Computed values

Task: estimate the r2SCAN meta-GGA result for ZnLa$_{2}$O$_{2}$ in I4/mmm, No. 139.
Answer: unit-cell volume 219.1 Å³ and number of atoms in the cell 10

Task: estimate the r2SCAN meta-GGA result for Ge$_{7}$Si$_{4}$C$_{3}$ in R3m, No. 160.
Answer: unit-cell volume (hexagonal axes) 722.4 Å³, number of formula units Z 3 and volume per atom 17.20 Å³

Q: What does DFT-LDA give for GaLiLa in P6$_{3}$/mmc, No. 194?
A: The unit-cell volume is 129.0 Å³ and the number of formula units Z is 2.

Task: estimate the r2SCAN meta-GGA result for Sn$_{3}$CdTe$_{4}$ in Pm-3m, No. 221.
Answer: unit-cell volume 248.6 Å³ and number of formula units Z 1

Task: estimate the PET-OMAD-S (machine-learned potential) result for GaAl2B2N5 in Imm2.
Answer: unit-cell volume 172.5 Å³, number of formula units Z 2 and volume per atom 8.625 Å³

Q: What does GFN1-xTB (tight binding) give for platinum (Pt)?
A: The unit-cell volume is 69.13 Å³, the number of atoms in the cell is 4 and the volume per atom is 17.28 Å³.

Task: estimate the r2SCAN+rVV10 result for Ga$_{7}$N$_{2}$P$_{2}$As$_{3}$ in Cm, No. 8.
Answer: unit-cell volume (Z = 2) 506.0 Å³

Q: What does r2SCAN meta-GGA give for Mn$_{4}$Tb$_{3}$CaO$_{12}$ in Pm, No. 6?
A: The unit-cell volume is 219.6 Å³ and the number of formula units Z is 1.

Q: What does r2SCAN meta-GGA give for NbZr$_{2}$CN$_{2}$ in I4/mmm, No. 139?
A: The unit-cell volume (Z = 2) is 142.2 Å³.

Q: What does r2SCAN meta-GGA give for NbScMg$_{2}$O$_{6}$ in P4/mmm, No. 123?
A: The unit-cell volume (10 atoms) is 125.2 Å³.

Task: estimate the PBE+D3(BJ) result for ordered Cd$_{0.5}$Mg$_{0.5}$Cl$_{2}$ in C2/m, No. 12.
Answer: unit-cell volume 284.8 Å³ and number of atoms in the cell 12

Q: What does r2SCAN meta-GGA give for AlB2-type scandium diboride in P6/mmm, No. 191?
A: The unit-cell volume is 30.21 Å³ and the number of formula units Z is 1.

Q: What does DFT (PBE) give for Sn$_{3}$Cu$_{5}$Pd$_{4}$ in P3m1, No. 156?
A: The unit-cell volume (Z = 1) is 187.1 Å³.

Q: What does PET-MAD-S 1.6 (machine-learned potential) give for Hg$_{6}$Se$_{5}$Te in P-3m1, No. 164?
A: The unit-cell volume is 295.6 Å³ and the number of formula units Z is 1.

Task: estimate the SevenNet-l3i5+D3(BJ) (machine-learned potential) result for Cd5SeS2Te2 in Cm.
Answer: unit-cell volume 586.8 Å³, number of atoms in the cell 20 and volume per atom 29.34 Å³

Task: estimate the r2SCAN meta-GGA result for BaSnBi2 in Cmcm.
Answer: unit-cell volume 564.6 Å³ and number of atoms in the cell 16

Task: estimate the EAM (force field) result for Cu$_{5}$AgAl$_{2}$ in P4/mmm, No. 123.
Answer: unit-cell volume 112.4 Å³ and number of formula units Z 1

Task: estimate the PET-OMat-S (machine-learned potential) result for InAl$_{2}$N$_{3}$ in P-3m1, No. 164.
Answer: unit-cell volume 59.56 Å³ and number of atoms in the cell 6

Q: What does DFT (PBEsol) give for TaK$_{2}$SbO$_{6}$ in P4/mmm, No. 123?
A: The unit-cell volume (Z = 1) is 126.3 Å³ and the volume per atom is 12.63 Å³.

Task: estimate the r2SCAN+rVV10 result for TiLi$_{2}$Br$_{6}$ in P-31m, No. 162.
Answer: unit-cell volume (Z = 1) 217.3 Å³

Task: estimate the MACE-MPA-0 (machine-learned potential) result for MgNi in P63/mmc.
Answer: unit-cell volume 175.8 Å³ and number of formula units Z 6

Q: What does PBEsol+D3 give for zinc-blende boron phosphide?
A: The unit-cell volume is 92.87 Å³ and the number of formula units Z is 4.

Task: estimate the r2SCAN meta-GGA result for Sc5Pt3C in P63/mcm.
Answer: unit-cell volume 315.7 Å³ and number of atoms in the cell 18

Task: estimate the r2SCAN+rVV10 result for Pt$_{3}$LuGe in P4mm, No. 99.
Answer: unit-cell volume 91.83 Å³ and number of atoms in the cell 5